First-principles data

Within PET-MAD-S 1.6 (machine-learned potential), PbHg2SeTe2 [Cm, monoclinic] is found to have a unit cell volume of 814.9 Å³ and a number of formula units Z of 4.
Within PBE, CaF2 (calcium fluoride) [Pnma, orthorhombic] is found to have a unit cell volume (12 atoms) of 155.1 Å³ and a volume per atom of 12.93 Å³.
Within r2SCAN+rVV10, Tl2PbIn2Cl6 [C2/m, monoclinic] is found to have a volume of the conventional unit cell (22 atoms) of 726.7 Å³.
TiSi5C6 [P3m1] was studied in PBEsol, where its unit cell volume (12 atoms) equals 129.8 Å³ and its volume per atom equals 10.81 Å³.
Ir5Al4Ge [P4/mmm, tetragonal] was studied in HSE06, where its cell volume V (Z = 1) equals 135.6 Å³.
Within r2SCAN+U, Cs2NpO2F4 [C2/m, monoclinic] is found to have a volume of the conventional unit cell of 365.4 Å³, a number of formula units Z of 2 and a volume per atom of 20.30 Å³.
C6H10Cl4N4Ni [P-1] was studied in rVV10, where its conventional cell volume (25 atoms) equals 300.4 Å³ and its volume per atom equals 12.02 Å³.
Within r2SCAN, Cs2Eu2AsSb [P4mm, tetragonal] is found to have a unit-cell volume of 257.8 Å³ and a number of formula units Z of 1.
Within r2SCAN, CaMgIn2 [Fm-3m, cubic] is found to have a conventional cell volume (Z = 4) of 404.1 Å³ and a volume per atom of 25.26 Å³.
Ti2RuCoSi2 [Pmn21] was studied in r2SCAN+rVV10, where its unit cell volume equals 162.9 Å³ and its number of atoms in the cell equals 12.
Within MACE-MPA-0 (machine-learned potential), Y3Ni2CuAl3 [P-62m, hexagonal] is found to have a unit cell volume (9 atoms) of 167.1 Å³.
Mg2SSe [R3m] was studied in PBE+D3, where its volume of the unit cell (hexagonal axes, 12 atoms) equals 296.4 Å³ and its volume per atom equals 24.70 Å³.